Simulation summary

Crystal	Space group	Method	Result
GaPtZr	P6̄2c, No. 190	r²SCAN	conventional cell volume 315.9 Å³; number of formula units Z 6
HfTiZr2O8	I-42m	MACE-MPA-0 (machine-learned potential)	conventional cell volume 273.4 Å³; number of formula units Z 2
La₃NaGeS₃	I4₁32, No. 214	r²SCAN+rVV10	conventional cell volume 1722 Å³; number of formula units Z 8
Hg₂Fr₈As₃P	Pm, No. 6	r²SCAN	conventional cell volume (14 atoms) 693.6 Å³
NaF	Cmcm	r²SCAN	conventional cell volume (8 atoms) 97.04 Å³
Mg2CdHgTe4	I-4	HISS+SOC	conventional cell volume (16 atoms) 544.3 Å³
Cu₄PbBaO₆	C2/m, No. 12	HSEsol	conventional cell volume 332.7 Å³; number of formula units Z 2
Al₃Cu₂IrCo₂	Pmm2, No. 25	PET-OMat-S (machine-learned potential)	conventional cell volume 99.73 Å³; number of atoms in the cell 8
MoW₃Se₄Te₄	Pmm2, No. 25	PET-OMat-S+D3(BJ) (machine-learned potential)	conventional cell volume 269.8 Å³; number of atoms in the cell 12
GaNbHfC	P3̄m1, No. 164	r²SCAN	conventional cell volume (8 atoms) 122.5 Å³
GaInSc₂O₆	R3, No. 146	PBE	conventional cell volume (hexagonal axes, 30 atoms) 353.8 Å³; volume per atom 11.79 Å³
TiOF₂ (titanium oxyfluoride)	P4mm, No. 99	r²SCAN+rVV10	conventional cell volume (Z = 1) 56.60 Å³
Pt₃CdO₆	Cmmm, No. 65	HSE06	conventional cell volume 231.4 Å³; number of formula units Z 2
Ga₂InSc₂N₅	C2/m, No. 12	PET-OMAD-S (machine-learned potential)	conventional cell volume (20 atoms) 216.0 Å³; volume per atom 10.80 Å³
AlCoRuV	P4mm, No. 99	mBEEF	conventional cell volume (4 atoms) 49.94 Å³; volume per atom 12.49 Å³
NaHSe (sodium hydrogen selenide)	R3m, No. 160	r²SCAN	conventional cell volume (hexagonal axes, 9 atoms) 173.4 Å³; volume per atom 19.27 Å³
Cr₂AgRb₃O₈	P3̄m1, No. 164	vdW-DF-cx	conventional cell volume (14 atoms) 238.8 Å³
SnGeO4	Cmmm	HSE06	conventional cell volume (12 atoms) 127.3 Å³
SnSi₂Ge₃	P3m1, No. 156	PBEsol	conventional cell volume (6 atoms) 142.5 Å³
monoclinic silver telluride	-	MACE-MPA-0 (machine-learned potential)	conventional cell volume 282.4 Å³; number of atoms in the cell 12
Ga₄Zn₄Ca₃	Immm, No. 71	r²SCAN	conventional cell volume 449.9 Å³; number of atoms in the cell 22
Fe₁₁Ge₅	P4/mmm, No. 123	r²SCAN	conventional cell volume 201.3 Å³; number of atoms in the cell 16
Al₃CoSc₃SiGe	P6̄, No. 174	PBEsol	conventional cell volume (Z = 1) 146.7 Å³
Ag₃Mg₂	C2/m, No. 12	r²SCAN	conventional cell volume (Z = 8) 718.4 Å³